{"formula": "ScCu2Ga/4H-SiC(0001) metal-semiconductor junction", "xc": "r²SCAN", "interface energy [J/m²]": 1.11}
{"formula": "LaPt2/SiGe(100) metal-semiconductor junction", "xc": "r²SCAN", "interface energy [J/m²]": -0.38}
{"formula": "Ni3Si/Si(100) metal-semiconductor junction, with interfacial Be", "xc": "r²SCAN", "interface energy [J/m²]": 0.66}
{"formula": "Ta2Si/GaAs(100) metal-semiconductor junction", "xc": "r²SCAN", "interface energy [J/m²]": 1.38}
{"formula": "Na on InAlAs2(110)", "xc": "r²SCAN", "interface energy [J/m²]": -0.753}
{"formula": "Zr2Si/AlAs(001) metal-semiconductor junction", "xc": "r²SCAN", "interface energy [J/m²]": 0.45}
{"formula": "Y/InP(110) metal-semiconductor junction", "xc": "r²SCAN", "interface energy [J/m²]": -4.67}
{"formula": "VNi3/ZnO(0001) metal-semiconductor junction", "xc": "r²SCAN", "interface energy [J/m²]": 1.98}
{"formula": "Nb3Au2 on InP(001)", "xc": "r²SCAN", "interface energy [J/m²]": -0.19}
{"formula": "Hf2Ni/4H-SiC(000-1) metal-semiconductor junction", "xc": "r²SCAN", "interface energy [J/m²]": 0.58}
{"formula": "IrSi on Si(110)", "xc": "r²SCAN", "interface energy [J/m²]": 1.16}
{"formula": "TaB/O-terminated diamond(100) metal-semiconductor junction", "xc": "r²SCAN", "interface energy [J/m²]": -3.10}
{"formula": "WC/β-Ga2O3(010) metal-semiconductor junction", "xc": "r²SCAN", "interface energy [J/m²]": 3.32}
{"formula": "YIr/AlP(001) metal-semiconductor junction", "xc": "r²SCAN", "interface energy [J/m²]": -0.20}
{"formula": "Sb/AlN(10-10) metal-semiconductor junction", "xc": "r²SCAN", "interface energy [J/m²]": 1.86}
{"formula": "NiAs2/AlN(0001) metal-semiconductor junction", "xc": "r²SCAN", "interface energy [J/m²]": 2.01}
{"formula": "ZrCu5 on F-terminated diamond(111)", "xc": "r²SCAN", "interface energy [J/m²]": -3.94}
{"formula": "CoGa3/InP(100) metal-semiconductor junction", "xc": "r²SCAN", "interface energy [J/m²]": 0.81}
{"formula": "ScSb on InGaAs2(110)", "xc": "r²SCAN", "interface energy [J/m²]": 0.21}
{"formula": "NbPt2/InP(100) metal-semiconductor junction", "xc": "r²SCAN", "interface energy [J/m²]": 0.74}
{"formula": "WNi4/Si(111) metal-semiconductor junction", "xc": "r²SCAN", "interface energy [J/m²]": -0.70}
{"formula": "TaRh3 on GaN(000-1)", "xc": "r²SCAN", "interface energy [J/m²]": 1.83}
{"formula": "Ag3In/ZnS(001) metal-semiconductor junction", "xc": "r²SCAN", "interface energy [J/m²]": 0.71}
{"formula": "PdZn/Ge(110) metal-semiconductor junction", "xc": "r²SCAN", "interface energy [J/m²]": 0.78}